* MnP-type PdSi [Pnma]: PET-OMat-S (machine-learned potential) cell volume V 120.4 Å³, number of formula units Z 4, volume per atom 15.05 Å³
* NiPt2Cu4 [R3m]: EAM (force field) cell volume V (hexagonal axes) 267.1 Å³, number of atoms in the cell 21
* CaAu3Ga2 [Cmmm]: PET-MAD-S 1.6 (machine-learned potential) cell volume V (Z = 2) 232.1 Å³
* Zr3Sn3N8 [R3]: r²SCAN cell volume V (hexagonal axes, 42 atoms) 652.6 Å³
* Cs3B3Se10 [P-1]: r²SCAN+rVV10 cell volume V (Z = 2) 912.0 Å³
* In2Al2N3As [Cm]: PBEsol cell volume V 244.5 Å³, number of atoms in the cell 16, volume per atom 15.28 Å³
* MoReS2Te2 [Imm2]: PET-OMAD-S (machine-learned potential) cell volume V 513.3 Å³, number of formula units Z 4
* PtSnS [P2_13]: HSE06 cell volume V (12 atoms) 230.3 Å³, volume per atom 19.19 Å³
* Sc3HfCu2 [P4/mmm]: SG4 cell volume V 111.5 Å³, number of formula units Z 1
* TaSi5C6 [P3m1]: GFN1-xTB (tight binding) cell volume V 140.5 Å³, number of formula units Z 1
* Mg3SiO [Pm-3m]: r²SCAN0 cell volume V 71.83 Å³, number of atoms in the cell 5, volume per atom 14.37 Å³
* Ta2ReBe2 [P4/mbm]: r²SCAN cell volume V 130.2 Å³, number of formula units Z 2, volume per atom 13.02 Å³
* LiYb4AuO8 [Cmmm]: r²SCAN cell volume V (28 atoms) 337.4 Å³
* In4AlN3Sb2 [Imm2]: r²SCAN cell volume V 420.5 Å³, number of formula units Z 2, volume per atom 21.03 Å³
* Cd2Mg3STe4 [R3m]: optPBE-vdW cell volume V (hexagonal axes) 995.0 Å³, number of formula units Z 3, volume per atom 33.17 Å³
* AgCuZnSiTe4 [I-4]: HSE06 cell volume V (16 atoms) 455.7 Å³
* PdAl2 [Fm-3m]: MEAM (force field) cell volume V (12 atoms) 188.1 Å³
* MnFe5PtNi [Amm2]: MACE-MPA-0 (machine-learned potential) cell volume V (16 atoms) 201.3 Å³
* Cd2Ag3 [Immm]: TM cell volume V (Z = 2) 178.9 Å³, volume per atom 17.89 Å³
* TeO3 [P6_322]: r²SCAN cell volume V (8 atoms) 87.22 Å³, volume per atom 10.90 Å³
* Pd3Al [Pm-3m]: BEEF-vdW cell volume V 60.77 Å³, number of atoms in the cell 4
* SrPb3S4 [R-3m]: HSE06 cell volume V (hexagonal axes, Z = 3) 645.5 Å³, volume per atom 26.90 Å³
* rhombohedral perovskite LaAlO3: PET-MAD-S 1.6 (machine-learned potential) cell volume V (hexagonal axes) 324.0 Å³, number of atoms in the cell 30
* Hf8CoRhZn2 [I4/mmm]: MACE-MPA-0 (machine-learned potential) cell volume V (24 atoms) 455.3 Å³, volume per atom 18.97 Å³
* Ti3TaGa2N2 [P3m1]: r²SCAN cell volume V 104.8 Å³, number of atoms in the cell 8
* Ti3SnO8 [P-42_1m]: r²SCAN cell volume V 259.9 Å³, number of formula units Z 2
* TaTi3CN3 [P4mm]: HSE06 cell volume V (8 atoms) 78.42 Å³, volume per atom 9.803 Å³
* VReSi4 [C2/m]: PBEsol cell volume V 151.2 Å³, number of formula units Z 2
* BaSnTeS [P4mm]: r²SCAN+rVV10 cell volume V 138.0 Å³, number of atoms in the cell 4, volume per atom 34.49 Å³
* CoRh2O4 [Fd-3m]: LDA cell volume V (56 atoms) 582.3 Å³
* Cu2Al [P6_122]: r²SCAN cell volume V 221.6 Å³, number of formula units Z 6, volume per atom 12.31 Å³
* A15 Nb3Al: HISS cell volume V (Z = 2) 137.6 Å³